Calculated properties

| compound | symmetry | method | complexity factor of the holes in HSE06 | hole mass in HSE06, in the lightest direction [mₑ] | hole mass in HSE06, in the heaviest direction [mₑ] | least vertical distance from the holes' band to the next, near its edge, in HSE06 [eV] | assured complexity factor of the holes in HSE06 | assured density-of-states mass of the holes in HSE06 [mₑ] |
|---|---|---|---|---|---|---|---|---|
| CaGa2N2 | P-6m2 | HSE06 hybrid DFT | 4.4 | 0.15 | 3.43 | 1.34 | 4.4 | 1.12 |